{"formula": "monoclinic Fe2Y4O9", "sg": "P21/c", "xc": "r2SCANh", "conventional cell volume (60 atoms) [Å³]": 840.6}
{"formula": "tetragonal SiNbCN", "sg": "P4/mmm", "xc": "PBE", "unit-cell volume [Å³]": 42.20, "number of atoms in the cell": 4, "volume per atom [Å³]": 10.55}
{"formula": "GaAl3N2As2", "sg": "P3m1", "xc": "PET-OMat-S (machine-learned potential)", "unit cell volume (8 atoms) [Å³]": 133.6, "volume per atom [Å³]": 16.70}
{"formula": "Mo11OsSi24", "sg": "P1", "xc": "r²SCAN", "unit-cell volume [Å³]": 478.4, "number of atoms in the cell": 36, "volume per atom [Å³]": 13.29}
{"formula": "Ta2NbRu", "sg": "P4/mmm", "xc": "r²SCAN", "conventional cell volume [Å³]": 66.57, "number of atoms in the cell": 4}
{"formula": "orthorhombic ScMgCsSe2S", "sg": "Cmc21", "xc": "r2SCAN+rVV10", "unit-cell volume [Å³]": 672.7, "number of atoms in the cell": 24}
{"formula": "tetragonal Sn2Ga2Ba", "sg": "I4/mmm", "xc": "r²SCAN", "volume of the conventional unit cell (10 atoms) [Å³]": 276.8, "volume per atom [Å³]": 27.68}
{"formula": "monoclinic AlLiSe2O8", "sg": "C2/m", "xc": "MS-PBEl", "unit cell volume (24 atoms) [Å³]": 306.6, "volume per atom [Å³]": 12.77}
{"formula": "CaMgGa2", "sg": "Fm-3m", "xc": "SevenNet-l3i5 (machine-learned potential)", "unit cell volume (Z = 4) [Å³]": 340.9}
{"formula": "rhombohedral CoFe3S6", "sg": "R-3", "xc": "N12", "unit-cell volume (hexagonal axes) [Å³]": 410.1, "number of formula units Z": 3, "volume per atom [Å³]": 13.67}
{"formula": "monoclinic ZnNa2GeO4", "sg": "Pc", "xc": "r²SCAN", "cell volume V [Å³]": 211.7, "number of atoms in the cell": 16}
{"formula": "orthorhombic HgMgTe2", "sg": "Pmc21", "xc": "r2SCAN+rVV10", "unit cell volume [Å³]": 272.6, "number of formula units Z": 2, "volume per atom [Å³]": 34.07}
{"formula": "tetragonal CuZr8", "sg": "I4/mmm", "xc": "r²SCAN", "conventional cell volume [Å³]": 394.0, "number of atoms in the cell": 18}
{"formula": "orthorhombic Ba3Sb4", "sg": "Fdd2", "xc": "r2SCAN+rVV10", "unit-cell volume (Z = 8) [Å³]": 2214}
{"formula": "Ga3AlP4", "sg": "Amm2", "xc": "PBE", "cell volume V [Å³]": 334.0, "number of formula units Z": 2}
{"formula": "orthorhombic Ni5Pt7", "sg": "Pmm2", "xc": "r²SCAN", "remark": "doubtful", "conventional cell volume [Å³]": 164.2, "number of formula units Z": 1}